Simulation summary

With r²SCAN + SOC, we obtain for electrons in Ba6Ge2NF (P2_1/c) (remark: The undoped crystal's own electrons and holes change the coefficient by 10 μV/K or more up to 10¹⁸ per cm³ at 600 K and up to 10¹⁹ at 900 K, and the second set's often at heavier doping and lower temperature too. Those values hang on the gap, and on giving electrons and holes the same relaxation time. r2SCAN usually makes a gap too narrow. HSE06 gives these bands a gap of 0.78 eV) a Seebeck coefficient S at T = 600 K and doping concentration 1e+18 cm⁻³ of -464 μV/K, a Seebeck coefficient S at T = 600 K and doping concentration 1e+19 cm⁻³ of -356 μV/K, a Seebeck coefficient S at T = 600 K and doping concentration 1e+20 cm⁻³ of -181 μV/K and a Seebeck coefficient S at T = 600 K and doping concentration 1e+21 cm⁻³ of -84 μV/K.
Calculations on TiScN2 (P4/mmm) with hybrid DFT (HSE06) yield a D(E) averaged from about 0.2 eV below to about 0.2 eV above EF of 0.200 states/eV per atom and a ⟨vF⟩ of 8.962 10⁵ m/s.
With r²SCAN+SOC, we obtain for CrO (P-62m) (remark: not the ground state) a net magnetic moment μ of 1.81 μB per atom.
Calculations on Rb2TaBr4F2 (C2/m) with r²SCAN+rVV10 yield a convex hull distance ΔE_hull of 16 meV per atom, a crystal binding energy relative to isolated atoms of 4.11 eV atom⁻¹, a ρ_calc of 4.57 g/cc and a ΔHf (incl. SOC) of -2.138 eV atom⁻¹.